FeCrF₆ [Fm-3m, cubic] was studied in r²SCAN+U, where its volume of the unit cell equals 450.2 Å³ and its number of formula units Z equals 4.

Within MACE-MPA-0 (machine-learned potential), Ba2MgMoO6 [Fm-3m] is found to have a volume of the unit cell (40 atoms) of 551.7 Å³.

Mg₃Sb₂O₈ [R-3m, rhombohedral] was studied in r²SCAN, where its volume of the unit cell (hexagonal axes) equals 465.3 Å³, its number of formula units Z equals 3 and its volume per atom equals 11.93 Å³.

gallium(III) sulfide [I4₁md, tetragonal] was studied in vdW-DF2, where its volume of the unit cell (20 atoms) equals 532.8 Å³.

NiIrSi₂ [Pmc2₁, orthorhombic] was studied in r²SCAN, where its volume of the unit cell (8 atoms) equals 105.0 Å³ and its volume per atom equals 13.13 Å³.

cupromolybdite (Cu₃Mo₂O₉) was studied in r²SCAN+U, where its volume of the unit cell (56 atoms) equals 776.7 Å³ and its volume per atom equals 13.87 Å³.

Within r²SCAN+D3(BJ), K₂NaLiCu₄Se₄ [C2/m, monoclinic] is found to have a volume of the unit cell of 488.5 Å³ and a number of formula units Z of 2.

HfCoSi [I4/mmm, tetragonal] was studied in PBEsol, where its volume of the unit cell equals 171.8 Å³, its number of atoms in the cell equals 12 and its volume per atom equals 14.32 Å³.

Within SevenNet-l3i5 (machine-learned potential), Mn₂RhAuSb₂ [P-4m2, tetragonal] is found to have a volume of the unit cell (Z = 1) of 122.9 Å³.

Mg2Ag3In [P-3m1] was studied in r²SCAN+D3(BJ)-ATM, where its volume of the unit cell (6 atoms) equals 109.2 Å³ and its volume per atom equals 18.21 Å³.

Rb₂BrI [P4/mmm, tetragonal] was studied in r²SCAN, where its volume of the unit cell equals 185.8 Å³ and its number of formula units Z equals 1.

indium monotelluride [Fm-3m, cubic] was studied in PBE, where its volume of the unit cell equals 248.5 Å³, its number of atoms in the cell equals 8 and its volume per atom equals 31.07 Å³.

Within PBEsol, Sr₃Ca₃SnSi₂ [P-62c, hexagonal] is found to have a volume of the unit cell (Z = 2) of 555.8 Å³.

rock-salt lithium chloride was studied in PBE, where its volume of the unit cell equals 137.7 Å³ and its number of atoms in the cell equals 8.

BiThNTe₂ [P4/nmm, tetragonal] was studied in r²SCAN+rVV10, where its volume of the unit cell equals 287.7 Å³ and its number of formula units Z equals 2.

Within r²SCAN+rVV10, nickel monosilicide [C2/m, monoclinic] is found to have a volume of the unit cell of 94.89 Å³ and a number of atoms in the cell of 8.

Within mBEEF, cerium dicarbide [I4/mmm, tetragonal] is found to have a volume of the unit cell (6 atoms) of 89.25 Å³.

Heusler Ru₂TiSn was studied in RPBE, where its volume of the unit cell (Z = 4) equals 253.9 Å³.

Within PBEsol, Mg₂Y₃In [P4/mmm, tetragonal] is found to have a volume of the unit cell (6 atoms) of 157.0 Å³ and a volume per atom of 26.17 Å³.

BiI2Br [Immm] was studied in r²SCAN+rVV10, where its volume of the unit cell (Z = 2) equals 320.2 Å³ and its volume per atom equals 40.02 Å³.

BaInAlO4 [I4mm] was studied in SCAN+rVV10, where its volume of the unit cell (Z = 2) equals 181.3 Å³.

Within r²SCAN, CsCu₂Cl₃ [Cmcm, orthorhombic] is found to have a volume of the unit cell of 630.4 Å³, a number of atoms in the cell of 24 and a volume per atom of 26.27 Å³.

Ba₂Ru₂Cu₄As₃P₂ [I4/mmm, tetragonal] was studied in r²SCAN, where its volume of the unit cell equals 500.0 Å³ and its number of formula units Z equals 2.

Within MACE-MPA-0 (machine-learned potential), HfTiSe₄ [P-4m2, tetragonal] is found to have a volume of the unit cell of 136.9 Å³ and a number of formula units Z of 1.